Simulation summary

KPt2Ge2 (space group C2/c) was studied in Eliashberg theory (on r2SCAN's linear response, with PBEsol's spin-orbit correction), where its Sommerfeld coefficient γ in r2SCAN, with any correction for spin-orbit coupling equals 5.01 mJ/(mol K²), its superconducting temperature by anisotropic Eliashberg theory in r2SCAN, with any correction for spin-orbit coupling equals 0.4 K, its electron-phonon coupling λ equals 0.454, its superconducting temperature by isotropic Eliashberg theory in r2SCAN, with any correction for spin-orbit coupling equals 0.4 K, its London penetration depth without defects in r2SCAN, with any correction for spin-orbit coupling equals 78 nm and its coherence length without defects in r2SCAN, with any correction for spin-orbit coupling equals 1261 nm.

N<sub>3</sub>YZr<sub>2</sub> (space group P4/mmm) (spin-orbit: if heavy) was studied in r2SCAN with the coupling to phonons, where its Sommerfeld coefficient γ in r2SCAN, with any correction for spin-orbit coupling equals 6.81 mJ/(mol K²).